Calculated properties

## NaMgAl6Te10 (sodium magnesium aluminum telluride) in P1
r²SCAN+rVV10 results
magnetic moment: 0.00 μB/formula unit

## AlGaMg6Li6P8 in F-43m
r²SCANh results
magnetic moment: 0.00 μB/formula unit

## Sc5TeSe5 in C2/m
r2SCAN meta-GGA results
magnetic moment: 0.00 μB/formula unit

## Zr6ReTe2 (zirconium rhenium telluride) in P-62m
r²SCAN+rVV10 results
magnetic moment: 0.00 μB/formula unit